DFT results

compound; symmetry; theory; result
Ti₆VAl₅; P2/m, No. 10; PBEsol; "unit-cell volume 187.6 Å³; number of atoms in the cell 12"
La₂AuO₄; I4/mmm, No. 139; r2SCAN; "unit cell volume 216.0 Å³; number of formula units Z 2"
BaLa₂Hg₄; Immm, No. 71; PBEsol; "unit cell volume 406.1 Å³; number of formula units Z 2"
Ca₃LuSb₃; R3c, No. 161; r²SCAN+rVV10; "unit-cell volume (hexagonal axes) 1211 Å³; number of atoms in the cell 42"
IrRhPt4Al4; C2/m; TM; unit cell volume (Z = 2) 298.3 Å³
YSbO₄; P2/c, No. 13; LDA; unit-cell volume (12 atoms) 144.6 Å³
Co4HfZrSi4; Cmmm; PET-OMat-S (machine-learned potential); unit cell volume (20 atoms) 269.1 Å³
Nd₂MnGa₆; Fm-3m, No. 225; r2SCAN; "cell volume 700.9 Å³; number of atoms in the cell 36; volume per atom 19.47 Å³"
PbSi₇; Pm, No. 6; GFN1-xTB (tight binding); "unit cell volume 192.5 Å³; number of formula units Z 1; volume per atom 24.06 Å³"
HfRhPtGa; I-4m2, No. 119; vdW-DF3-opt1; "volume of the unit cell (Z = 2) 124.3 Å³; volume per atom 15.54 Å³"
Ir3WO8; Immm; HSE06; unit-cell volume (Z = 2) 259.2 Å³
ZrAuGa; P6₃/mmc, No. 194; PET-OMAD-S (machine-learned potential); "cell volume V 106.5 Å³; number of formula units Z 2; volume per atom 17.76 Å³"
HfCuAl; P-6m2, No. 187; optB88-vdW; "cell volume V (3 atoms) 49.47 Å³; volume per atom 16.49 Å³"
Y4Pt3Pd; P4/mmm; PBEsol; "unit cell volume 164.8 Å³; number of formula units Z 1"
AuInTe₂; I-42d, No. 122; HSE06; "unit cell volume 531.5 Å³; number of formula units Z 4"
wurtzite CdTe; P6₃mc, No. 186; r2SCAN; "cell volume 139.9 Å³; number of formula units Z 2; volume per atom 34.98 Å³"
MgCd₅S₆; Cm, No. 8; PBE; "unit cell volume 612.7 Å³; number of atoms in the cell 24"
GeSb₂SeTe₃; R3m, No. 160; rVV10; unit cell volume (hexagonal axes, Z = 3) 657.3 Å³
Ag₃NbO₄; I-42m, No. 121; r2SCAN; "unit cell volume 261.0 Å³; number of formula units Z 2; volume per atom 16.31 Å³"
cubic BAs; F-43m, No. 216; PBE; "unit cell volume 111.2 Å³; number of atoms in the cell 8"
Zn₅S₃Se₂; R3m, No. 160; PET-MAD-S 1.6 (machine-learned potential); "volume of the unit cell (hexagonal axes) 624.9 Å³; number of formula units Z 3"
LiBiO₃; R-3c, No. 167; SevenNet-l3i5 (machine-learned potential); "unit cell volume (hexagonal axes) 377.2 Å³; number of formula units Z 6"
Sr2HfZrO6; I4/m; HSE06; unit cell volume (20 atoms) 274.2 Å³
InGaAl5P7; R3m; revPBE0; "volume of the conventional unit cell (hexagonal axes) 898.9 Å³; number of formula units Z 3; volume per atom 21.40 Å³"